t-zirconia, $\mathrm{Ru_{Zr}}$ center | DD-RSH-CAM (remark: further charges may be stable) | ⟨ħω⟩ (e⁻ capture, initial q = 0) 68 meV | vertical emission energy for radiative electron capture by the 0 state 2.12 eV